First-principles data

Formula, Space group, Case, Method, Remark, Formation enthalpy [eV/atom]
LaAg2GaAl, P4/nmm, -, r2SCAN, -, -0.39
Rb4AgCd3F12, Im-3m, -, r2SCAN, -, -2.53
BaPt5Ga3, Cmcm, -, r2SCAN, -, -0.77
CsAuSiS3, C2/m, -, r2SCAN+rVV10, -, -0.93
Cs2ZnGe3Te8, P212121, -, optB88-vdW, -, -0.42
CsPO2F2, Pnma, -, r2SCAN, -, -2.72
V2Se3, C2/m, "2D sheet, 1L", HSE06+D3(BJ), doubtful: it includes the strain energy of another functional's geometry, -0.63
SrCa3Ni4, P3m1, -, BLYP, doubtful: it includes the strain energy of another functional's geometry, -0.31
Nb4MoRh, P2/m, -, r2SCAN, -, -0.22
CoAuIn3, P3m1, -, PBEsol, -, -0.07
C4H8N16O2, P-1, -, r2SCAN+rVV10, -, 0.14
Ti2TaMoS8, Pmm2, -, r2SCAN+rVV10, -, -1.28